compound; symmetry; theory; entropy at 298.15 K [J/(mol K)]
rhombohedral potassium yttrium sulfide (KYS2); R-3m, rhombohedral; GGA-PBEsol; 126.76